{"compound": "MgAl₂S₄", "space_group": "#74", "method": "r²SCAN", "unit cell volume (Z = 4) [Å³]": 520.8, "volume per atom [Å³]": 18.60}
{"compound": "TiNb4", "space_group": "C2/m", "method": "r²SCAN", "unit cell volume (10 atoms) [Å³]": 178.1}
{"compound": "GeSSe", "space_group": "#156", "method": "DFT-LDA", "conventional cell volume [Å³]": 120.2, "number of formula units Z": 2}
{"compound": "Cd₄Zn₂S₃Se₃", "space_group": "#156", "method": "PET-OMAD-S+D3(BJ) (machine-learned potential)", "unit cell volume (12 atoms) [Å³]": 284.6}
{"compound": "TiIrPtAu", "space_group": "#47", "method": "vdW-DF3-opt1", "conventional cell volume [Å³]": 60.67, "number of atoms in the cell": 4}
{"compound": "TaWMo", "space_group": "I4mm", "method": "GGA-PBEsol", "unit-cell volume [Å³]": 96.76, "number of formula units Z": 2, "volume per atom [Å³]": 16.13}
{"compound": "ilmenite ZnSnO₃", "method": "GGA-PBEsol", "unit cell volume (hexagonal axes) [Å³]": 343.6, "number of formula units Z": 6, "volume per atom [Å³]": 11.45}
{"compound": "NiCu₂Al", "space_group": "#119", "method": "MACE-MPA-0 (machine-learned potential)", "conventional cell volume (8 atoms) [Å³]": 95.85, "volume per atom [Å³]": 11.98}
{"compound": "MnPtAgPb", "space_group": "#129", "method": "GGA-PBEsol", "unit cell volume (8 atoms) [Å³]": 143.4, "volume per atom [Å³]": 17.92}
{"compound": "MgGe₂S₂Se", "space_group": "#71", "method": "HSE", "volume of the conventional unit cell (12 atoms) [Å³]": 239.7}
{"compound": "chalcopyrite LiInTe₂", "method": "PET-MAD-S 1.6 (machine-learned potential)", "unit cell volume [Å³]": 529.8, "number of atoms in the cell": 16}
{"compound": "Na₂MnVBr₆", "space_group": "#146", "method": "r²SCAN", "conventional cell volume (hexagonal axes) [Å³]": 798.6, "number of formula units Z": 3}
{"compound": "LiCuO", "space_group": "#139", "method": "GGA-PBEsol", "unit cell volume (24 atoms) [Å³]": 266.6}
{"compound": "SrCdBiF", "space_group": "#129", "method": "HSE", "unit cell volume [Å³]": 198.9, "number of atoms in the cell": 8, "volume per atom [Å³]": 24.87}
{"compound": "ScInGa₂N₄", "space_group": "#6", "method": "GGA-PBEsol", "cell volume V [Å³]": 103.9, "number of formula units Z": 1}
{"compound": "Zr₂CrAg", "space_group": "#123", "method": "r²SCAN", "volume of the unit cell (4 atoms) [Å³]": 74.24}
{"compound": "LaO", "space_group": "#217", "method": "SevenNet-0 (machine-learned potential)", "cell volume V [Å³]": 425.6, "number of formula units Z": 8}
{"compound": "Ta2NbAl", "space_group": "P4/mmm", "method": "r²SCAN", "unit cell volume (Z = 1) [Å³]": 69.48, "volume per atom [Å³]": 17.37}
{"compound": "Pb₂ScSbO₆", "space_group": "#146", "method": "revTPSS", "unit cell volume (hexagonal axes, 30 atoms) [Å³]": 504.6}
{"compound": "LiCrBr4", "space_group": "P2/m", "method": "r2SCAN+U+rVV10", "volume of the conventional unit cell (Z = 1) [Å³]": 146.5, "volume per atom [Å³]": 24.41}
{"compound": "LaTiO₃", "space_group": "#156", "method": "GGA-PBEsol", "unit cell volume [Å³]": 64.23, "number of atoms in the cell": 5}
{"compound": "Cs₂NpI₆", "space_group": "#225", "method": "sX-LDA", "conventional cell volume [Å³]": 1556, "number of atoms in the cell": 36}
{"compound": "Cu₄Al₃", "space_group": "#146", "method": "PET-MAD-S 1.6 (machine-learned potential)", "unit cell volume (hexagonal axes) [Å³]": 270.5, "number of atoms in the cell": 21}
{"compound": "RbSrH₂F", "space_group": "#123", "method": "r2SCAN-L", "unit cell volume [Å³]": 106.7, "number of formula units Z": 1}